Formula  Symmetry  Functional  Cell volume V [Å³]  Number of formula units Z  Volume per atom [Å³]
zinc(II) sulfide  P6_3mc  GGA-PBEsol  614.3  16  19.20